DFT results

When Br1 O4 Pb1 Tc1 (C2/m) is calculated with r²SCAN+rVV10, the electron mass (along [10−1]) is 1.5 m_e, the electron mass (along b) is 4.4 m_e and the electron mass (at 24° from [101]) is 8.3 m_e.
We ran r2SCAN on Ba3 Bi1 Ir1 O9 Ru1 (Cc) and found that its electron mass (along b) is 13 m_e and its electron mass (along a) is 17 m_e.
We ran r2SCAN on Ag2ZnIn2S5 (silver zinc indium sulfide) (Cm) and found that its electron mass (along b) is 0.15 m_e, its electron mass (at 23° from the normal to the bc plane) is 0.16 m_e and its electron mass (at 23° from c) is 0.18 m_e.
When TlPbInCl6 (thallium lead indium chloride) (P312) is calculated with r²SCAN+rVV10, the electron mass (in the ab plane) is 0.97 m_e and the electron mass (along c) is 0.84 m_e.